First-principles data

DFT (r2SCAN) run on Ni3Pt4Sn (space group I4/mmm) finished: magnetic moment per formula unit = 3.26 μB
BEEF-vdW run on Fe2Pt7 (space group P-31m, no. 162) finished: magnetic moment per formula unit = 8.66 μB
vdW-DF2 run on Co2TiGa (space group Fm-3m, no. 225) finished: magnetic moment per formula unit = 1.01 μB
DFT (r2SCAN) run on ZrFe5Si3 (space group P21/m, no. 11) finished: magnetic moment per formula unit = 4.06 μB